Calculated properties

compound  space group  system  theory  remark  result
Hf5Fe4Pt  P4/mmm  -  r²SCAN  -  C11 282 GPa; C12 86.1 GPa; C13 105 GPa; C33 289 GPa; C44 58.1 GPa; C66 62.3 GPa
C15 YbFe2  Fd-3m  neutral H interstitial, 24-atom cell, Yb-rich  HSE  doubtful: it includes the strain energy of another functional's geometry  formation enthalpy -0.28 eV
Si  -  native Si interstitial, under the most favorable growth conditions for the defect  r²SCAN with HSE06 band edges  further charges may be stable  energy of defect formation with the Fermi level at the gap centre 3.86 eV
MgScB4  Pmmm  1 + 1 superlattice  DFT-LDA  -  D(E) averaged from about 0.4 eV below to about 0.4 eV above E_F 0.200 states/eV per atom
CaCu2F11 (calcium copper fluoride)  I4/mcm  -  r²SCAN  has imaginary modes; without LO-TO splitting  maximum zone-center phonon frequency (no LO-TO splitting) 677 cm^-1
BaSn2VF8  P-1  -  r²SCAN+U  -  mean on-site force constant Φ_ii of Ba 87 N/m; mean on-site force constant Φ_ii of Sn 174 N/m; mean on-site force constant Φ_ii of V 223 N/m; mean on-site force constant Φ_ii of F 83 N/m
Sc2SnS5 (scandium tin sulfide)  C2/m  (0 0 1) facet  r²SCAN  -  surface formation energy 0.38 J/m2
monoclinic CrS  -  -  LAK  -  lattice constant a 4.021 Å; cell length b 5.964 Å; unit-cell parameter c 6.318 Å; β angle 105.40 degrees